{"formula": "SrCu₂Sn", "sg": "R3̄m, rhombohedral", "xc": "PET-MAD-S 1.6 (machine-learned potential)", "volume of the conventional unit cell (hexagonal axes, 12 atoms) [Å³]": 274.6}